First-principles data

## Pm-3m CsPbBr3(110) on I-42d CuGaS2(101)
r²SCAN+rVV10 with HSE06 band edges results
valence band offset ΔEv (positive if lower in CuGaS2): -0.0499 eV
conduction band offset ΔEc (positive if lower in CuGaS2): -1.21 eV

## Rh5Co in P-3m1, +1% biaxial strain in the (0001) plane
BEEF-vdW results
magnetic moment: 0.34 μB per atom

## BaCoWO6 in C2
r²SCAN+U shifted to the HSE06 gap results
absorption threshold for vertical transitions at α = 1 μm⁻¹: 3.19 eV
computed E_onset − Eg: 0.09 eV
absorption threshold for vertical transitions at α = 10 μm⁻¹: 3.26 eV
direct-transition absorption coefficient α(589 nm): 0.00 per μm
ideal solar cell efficiency for a 0.5 μm thick absorber with direct absorption only: 2.7 %

## barium tetrafluoroborate in C2/m
r²SCAN results
Vzz(Ba): 9.49 ×10²¹ V/m²
ηQ(Ba): 0.79
abs(CQ) for Ba: 54.2 MHz
maximum barium nuclear quadrupole resonance (NQR) frequency: 29.8 MHz
Vzz(B): 0.171 ×10²¹ V/m²
ηQ(B): 0.85

## Bi3O2Se3 in I4/mmm
r²SCAN shifted to the HSE06 gap + SOC results
long-wavelength refractive index: 4.25
ε∞: 18.1
index of refraction at 589 nm: 3.54
double refraction at long wavelengths: 1.322
refractive-index anisotropy at 589 nm: 0.128
absorption threshold for vertical transitions at α = 1 μm⁻¹: 0.57 eV

## ordered In0.75Al0.25N in Cm, indium self-interstitial (In_i)
r²SCAN with HSE06 band edges results
remark: further charges may be stable
(3+/2+) thermodynamic transition level above the valence band edge: 1.30 eV
(3+/2+) thermodynamic transition level below the conduction band edge: 0.11 eV
(2+/+) thermodynamic transition level above the valence band edge: 1.36 eV
(2+/+) thermodynamic transition level below the conduction band edge: 0.05 eV
(+/0) thermodynamic transition level above the valence band edge: 1.40 eV
donor ionization energy (+/0): 0.01 eV

## Mo3Pb on amorphous Al2O3
r²SCAN with HSE06 band edges results
remark: a learned potential made the glass; doubtful
p-SBH: 4.282 eV

## ordered HgS0.8Se0.2 in I4/mmm
GGA-PBEsol results
density of electronic states g(E) within roughly 0.2 eV on either side of the Fermi level: 0.463 states/eV per atom
shear modulus (VRH average): 22.54 GPa
Hill-averaged Young's modulus: 61.69 GPa
elastic tensor component C11: 110.6 GPa
elastic tensor component C12: 63.70 GPa
elastic tensor component C13: 63.13 GPa

## LaNi2B2C in I4/mmm, B and Ni on each other's sites, charge: 0
r²SCAN results
defect formation energy E_form of a closely spaced antisite pair: 2.31 eV

## zinc sulfide in P63mc
r²SCAN results
remark: signs depend on the cell's orientation
second-order NLO tensor element d33: 11.5 pm/V
second-order NLO tensor element d31: -5.60 pm/V

## Mn2O3F in Amm2
r²SCAN+U results
number of electrons in occupied 3d states per Mn atom: 4.8
barycentre of the filled part of the Mn 3d band referenced to the Fermi energy: -4.54 eV
number of electrons in occupied 2p states per O atom: 5.0
barycentre of the filled part of the O 2p band referenced to the Fermi energy: -3.75 eV
number of electrons in occupied 2p states per F atom: 5.6
barycentre of the filled part of the F 2p band referenced to the Fermi energy: -5.76 eV

## SnAg5Au6(010) surface in C2/m, 4.4 Å thick film
vdW-DF-C09 results
electron work function: 4.48 eV

## Y13Gd3O24 in P1, sulfur interstitial (S_i)
r²SCAN results
Eb of one added S atom: -2.94 eV
ΔV_rel(S_i): 17.8 Å³
ΔM_tot of the cell on adding one S atom: 0.00 Bohr magnetons

## YAG garnet
revPBE results
remark: of the electrons alone, at long wavelengths
refractive index n: 1.90
birefringence: 0.000
experimental value: refractive index 1.82 (garnet, transparent region)

## Al3Zr12Mg in P4/mmm
r²SCAN results
ρλ along the worst axis: 17.7 ×10⁻¹⁶ Ω m²

## In2Fe2O7 in Fd-3m
r²SCAN+U results
ε2^inter(3 eV): 6.0
ε2^inter(5 eV): 5.5

## two-layer VCl3 slab
r²SCAN+rVV10 results
remark: this method failed a lab check: normal stiffness
interlayer normal stiffness: 51.3 GPa/nm

## lead diselenite in P21/c, 300 K
r²SCAN results
κL along a: 0.72 W m-1 K-1
κ_lat (b axis): 0.76 W m-1 K-1
lattice thermal conductivity κl in the c direction: 0.68 W m-1 K-1

## CuGd3SiS7(10-10) surface in P63, outermost layer S, subsurface S and Gd, from the bulk band edges
HSE results
surface IP: 6.24 eV

## K3ScCr2Se6 in C2/m
HSE results
computed band gap: 1.76 eV

## AgPtBr2F4 in C2/m
r²SCAN results
number of electrons in occupied 4d states per Ag atom: 9.8
barycentre of the filled part of the Ag 4d band referenced to the Fermi energy: -1.63 eV
number of electrons in occupied 5d states per Pt atom: 7.6
barycentre of the filled part of the Pt 5d band referenced to the Fermi energy: -3.95 eV
number of electrons in occupied 4p states per Br atom: 5.0
barycentre of the filled part of the Br 4p band referenced to the Fermi energy: -2.88 eV

## Nb2V4MoMn in Cmmm
r²SCAN results
cell volume per atom: 14.4 Å^3/atom

## MoCdN2 in P63/mmc
PBEsol+DMFT results
maximum PM-phase persistent d-shell moment: 0.000 Bohr magnetons
max. d-shell μ_inst: 1.666 Bohr magnetons
quasiparticle mass enhancement: 1.056

## Ac3Ni2MnO9 in P-3m1
HSE results
computed single-spin-channel band gap: 4.35 eV